{"compound": "CePI", "space_group": "C2/m", "method": "r2SCAN+rVV10 shifted to the HSE06 gap", "calculated optical absorption onset relative to Eg [eV]": 0.44, "direct absorption edge (α = 10 μm⁻¹) [eV]": 2.13, "α_dir(589 nm) [per μm]": 8.9, "theoretical maximum power conversion efficiency of a 0.5 μm thick solar cell from direct absorption [%]": 17.8}
{"compound": "Ba₂Sn₂Sb₂As", "space_group": "C2/m", "method": "r2SCAN+rVV10", "n(Ba 5p) per atom summed over filled states": 6.0, "centre of gravity of the occupied Ba 5p states with respect to the Fermi energy [eV]": -13.47, "n(Sn 5s) per atom summed over filled states": 1.6, "centre of gravity of the occupied Sn 5s states with respect to the Fermi energy [eV]": -6.90, "n(Sn 5p) per atom summed over filled states": 2.4, "n(Sb 5s) per atom summed over filled states": 1.7}
{"compound": "Ti₃FeRu₂P₃", "space_group": "Amm2", "method": "r2SCAN+rVV10", "average volume per atom [Å³/atom]": 13}
{"compound": "Sc₅Pd₄Pt", "space_group": "P4/mmm", "method": "DFT (r2SCAN)", "interband imaginary permittivity ε″ at 3 eV": 3.8, "interband imaginary permittivity ε″ at 5 eV": 15}
{"compound": "Mg2ScCr3S8", "space_group": "R-3m", "method": "DFT (r2SCAN)", "rms vibrational amplitude of magnesium along a single axis at T = 298 K [Å]": 0.095, "rms vibrational amplitude of scandium along a single axis at T = 298 K [Å]": 0.095, "rms vibrational amplitude of chromium along a single axis at T = 298 K [Å]": 0.079, "rms vibrational amplitude of sulfur along a single axis at T = 298 K [Å]": 0.086}
{"compound": "CdZnSe₂", "space_group": "I4̄2d", "method": "r2SCAN+rVV10 shifted to the HSE06 gap", "calculated optical absorption onset relative to Eg [eV]": 0.04, "direct absorption edge (α = 10 μm⁻¹) [eV]": 3.24, "α_dir(589 nm) [per μm]": 3.0, "theoretical maximum power conversion efficiency of a 0.5 μm thick solar cell from direct absorption [%]": 23.2}
{"compound": "Y₈CoAu₂", "space_group": "C2/m", "method": "DFT (r2SCAN)", "bulk modulus B0 [GPa]": 56}
{"compound": "C3H20N4S10", "space_group": "Fmm2", "method": "r2SCAN+D3(BJ)", "remark": "doubtful", "hole effective mass (harmonic mean over directions) [m_e]": 4.372}
{"compound": "Ca₂Rh₅Ga₂Sb", "space_group": "P4/mbm", "method": "DFT (r2SCAN)", "unscreened intraband plasma energy [eV]": 3.55, "lowest of the three principal unscreened plasma energies [eV]": 2.49, "energy of the lowest plasmon mode [eV]": 12.74, "negative of the ratio of the real to the imaginary part of the permittivity at 633 nm": 0.25, "total solar absorptance of an opaque surface [%]": 45, "fraction of daylight transmitted by a 10-nm-thick film [%]": 31}
{"compound": "TaPd₂In", "space_group": "P4/mmm", "system": "on the lattice of ZrPd2In", "method": "r2SCAN+SOC", "density of electronic states g(E) within roughly 0.2 eV on either side of the Fermi level [states/eV per atom]": 0.663, "mean Fermi speed [10⁵ m/s]": 3.447}
{"compound": "Ba3Sr4Ca2", "space_group": "C2/m", "method": "DFT (r2SCAN)", "average volume per atom [Å³/atom]": 57}
{"compound": "Nb₂Ta₂GeSi", "space_group": "P4mm", "method": "BEEF-vdW", "lowest Γ-point phonon frequency excluding acoustic modes (imaginary reported as negative) [cm^-1]": 96.33}
{"compound": "Co4N", "space_group": "Pm-3m", "method": "MACE-MPA-0 (machine-learned potential)", "average volume per atom [Å³/atom]": 10}
{"compound": "TaCoSi", "space_group": "Pnma", "system": "electrons as charge carriers", "method": "r2SCAN with spin–orbit coupling", "remark": "The undoped crystal's own electrons and holes change the coefficient by 10 μV/K or more up to 10²¹ per cm³ at 300 K, up to 10²¹ at 600 K and up to 10²¹ at 900 K, and the second set's often at heavier doping and lower temperature too. Those values, of which some even have their sign reversed, hang on the overlap, and on giving electrons and holes the same relaxation time. HSE06 gives these bands no gap", "thermoelectric power (TEP) at 600 K with doping of 1e+18 per cubic centimetre [uV/K]": -2, "thermoelectric power (TEP) at 600 K with doping of 1e+19 per cubic centimetre [uV/K]": -3, "thermoelectric power (TEP) at 600 K with doping of 1e+20 per cubic centimetre [uV/K]": -4, "thermoelectric power (TEP) at 600 K with doping of 1e+21 per cubic centimetre [uV/K]": -22}
{"compound": "SrCa₂N₂", "space_group": "P3̄m1", "system": "electrons as charge carriers", "method": "r2SCAN with spin–orbit coupling", "peak thermoelectric power factor per relaxation time at 300 K for a thermopower magnitude of 100 μV/K or more [×10¹⁰ W/(m K² s)]": 21}
{"compound": "CaLa₁₄Y", "space_group": "P4/mmm", "method": "DFT (r2SCAN)", "E_form [eV/atom]": 0.0}
{"compound": "Ca₃Cu₅Ga₆", "space_group": "Pmmn", "method": "DFT (r2SCAN)", "n(Cu 3d) per atom summed over filled states": 9.7, "centre of gravity of the occupied Cu 3d states with respect to the Fermi energy [eV]": -3.36, "n(Ga 4s) per atom summed over filled states": 1.3, "centre of gravity of the occupied Ga 4s states with respect to the Fermi energy [eV]": -6.42, "n(Ga 4p) per atom summed over filled states": 2.7, "centre of gravity of the occupied Ga 4p states with respect to the Fermi energy [eV]": -2.92}
{"compound": "Cu2O", "space_group": "Pn-3m", "system": "Na on Cu's site next to Na on Cu's site", "method": "hybrid DFT (HSE06)", "net spin moment at charge 0 [μ_B]": 0}
{"compound": "Ti4RuPd", "space_group": "P4/mmm", "system": "-3% biaxial strain in the (001) plane", "method": "DFT (r2SCAN)", "strain energy [meV per atom]": 23.32, "⟨σ∥⟩ (tension positive) [GPa]": -7.005}
{"compound": "BiZn₂O₂(PO₄)", "space_group": "Pnma", "method": "DFT (r2SCAN)", "n(Bi 6s) per atom summed over filled states": 1.7, "DOS-weighted average of E − E_VBM over occupied Bi 6s states [eV]": -8.40, "n(Bi 6p) per atom summed over filled states": 1.4, "DOS-weighted average of E − E_VBM over occupied Bi 6p states [eV]": -3.54, "n(Zn 3d) per atom summed over filled states": 9.9, "DOS-weighted average of E − E_VBM over occupied Zn 3d states [eV]": -4.68}
{"compound": "SrMg₂Rh₂B", "space_group": "P4/mmm", "method": "DFT (r2SCAN)", "ρλ along the worst axis [×10⁻¹⁶ Ω m²]": 18.9}
{"compound": "NaMnBr₄", "space_group": "C2/c", "method": "hybrid DFT (HSE06)", "magnitude of the largest Mn magnetic moment within atomic spheres [μ_B]": 3.98}
{"compound": "La₂Cu₄GaSn₃", "space_group": "P4̄m2", "method": "DFT (r2SCAN)", "orbital-resolved DOS at EF for La 5d (eV⁻¹ per La atom)": 0.62, "orbital-resolved DOS at EF for La 4f (eV⁻¹ per La atom)": 0.093, "orbital-resolved DOS at EF for Cu 3d (eV⁻¹ per Cu atom)": 0.12, "orbital-resolved DOS at EF for Ga 4s (eV⁻¹ per Ga atom)": 0.074, "orbital-resolved DOS at EF for Ga 4p (eV⁻¹ per Ga atom)": 0.35, "orbital-resolved DOS at EF for Sn 5s (eV⁻¹ per Sn atom)": 0.029}
{"compound": "C₉H₁₀EuNO₁₂", "space_group": "P1̄", "method": "r2SCAN+rVV10 shifted to the HSE06 gap", "n (λ = 589 nm, E at 49° to b)": 1.57, "index of refraction at 46° to the a-axis for a wavelength of 589 nm": 1.75, "n (λ = 589 nm, E at 41° to b)": 1.80}
{"compound": "Cs2RbMnO4", "space_group": "Imm2", "method": "r2SCAN+U", "bulk-to-shear modulus ratio": 2.07, "longitudinal sound velocity [km s⁻¹]": 3.10, "transverse elastic wave velocity vt [km s⁻¹]": 1.68, "Debye-averaged speed of sound [km s⁻¹]": 1.87, "θD [K]": 197, "minimal lattice thermal conductivity (k_min) [W m⁻¹ K⁻¹]": 0.45}
{"compound": "Cu₂HgSiTeS₃", "space_group": "Cm", "system": "electrons as charge carriers", "method": "HSE06 with spin–orbit coupling", "thermoelectric power (TEP) at 600 K with doping of 1e+18 per cubic centimetre [uV/K]": -433, "thermoelectric power (TEP) at 600 K with doping of 1e+19 per cubic centimetre [uV/K]": -249, "thermoelectric power (TEP) at 600 K with doping of 1e+20 per cubic centimetre [uV/K]": -107}
{"compound": "Nb₆RhPd", "space_group": "I4/mmm", "method": "DFT (r2SCAN)", "CIELAB lightness": 86, "CIELAB red-green coordinate a*": -3, "CIE b*": 8, "metric chroma C*ab": 8}
{"compound": "zinc zirconium indium oxide glass (Zn₀.₄₂Zr₀.₃In₀.₂₈O₁.₄₄)", "method": "r2SCAN+rVV10", "remark": "a learned potential made the glass; this method failed its lab check; its conductivities tend to be low", "κAF(600 K) [W m⁻¹ K⁻¹]": 0.976}
{"compound": "silver(I) metaphosphate", "space_group": "Pnma", "method": "DFT (r2SCAN)", "energy above hull (E_hull) [meV per atom]": 60, "cohesive energy [eV/atom]": 4.60, "volumetric mass density [g/cm^3]": 4.48}
{"compound": "MnIn₂GeO₆", "space_group": "R3", "method": "r2SCAN with spin–orbit coupling", "MAE/V [MJ/m³]": 0.022, "magnetocrystalline anisotropy energy [meV per magnetic atom]": 0.016}
{"compound": "wurtzite gallium(III) nitride", "space_group": "P6₃mc", "system": "defect pair of magnesium at the gallium position and indium at the gallium position", "method": "hybrid DFT (HSE06)", "net spin moment at charge -1 [μ_B]": 0}
{"compound": "YNb2Ge2", "space_group": "I4/mmm", "method": "DFT (r2SCAN)", "mean atoms-in-molecules (AIM) basin volume for Y [Å3]": 15.9, "mean atoms-in-molecules (AIM) basin volume for Nb [Å3]": 17.8, "mean atoms-in-molecules (AIM) basin volume for Ge [Å3]": 23.2}